Calculated properties

| Crystal | Space group | System | Theory | Bulk modulus K [GPa] |
|---|---|---|---|---|
| PtAuNiGa | No. 123 | 2/2 superlattice | SevenNet-l3i5 (machine-learned potential) | 158 |
| Hg2SiSe4 | I-42m | on the lattice of Hg2SiS4 | PBEsol | 55 |
| V2W3Mo3 | No. 71 | - | r²SCAN | 271 |
| Ba3Mn2Ge4O14 | No. 5 | - | r2SCAN+U | 93 |
| MgNiCo3O8 | No. 166 | - | r2SCAN+U | 111 |
| TiNb4S9 | No. 194 | - | LDA | 66 |
| In2AsSe | No. 166 | - | r²SCAN | 67 |
| NiPtBi | No. 164 | - | r2SCAN+rVV10 | 68 |
| Mg3NiRh2Zn3 | No. 189 | - | r²SCAN | 106 |
| Ba3V2S8 | No. 166 | - | r2SCAN+rVV10 | 44 |
| chalcopyrite InGaP2 | I-42d | - | r2SCAN+rVV10 | 80 |
| Mn5Co | No. 65 | - | r²SCAN | 94 |
| Cd2Si2AsP3 | No. 5 | - | r²SCAN | 79 |
| Ta3Mo5 | No. 115 | - | PET-OMAD-S (machine-learned potential) | 232 |
| Ru2Zn3Sn2 | No. 62 | - | r²SCAN | 131 |
| CoPt5 | Amm2 | - | EAM (force field) | 256 |
| CsNa2Au3 | No. 123 | - | PET-OMat-S (machine-learned potential) | 19 |
| BaZn(BO3)F | No. 174 | - | r2SCAN+rVV10 | 97 |
| Li2NiO3 | No. 12 | - | r2SCAN+U+rVV10 | 138 |
| Ba2IrAuN | P4/mmm | - | SevenNet-0 (machine-learned potential) | 46 |
| LaZrAs2 | No. 166 | - | r²SCAN | 95 |
| Ir7Hg | No. 225 | fixed Ir7In cell | SG4 | 355 |
| LiHg2GaS4 | No. 82 | - | r2SCAN+rVV10 | 55 |
| ZrSnN2 | No. 160 | - | r2SCAN+rVV10 | 59 |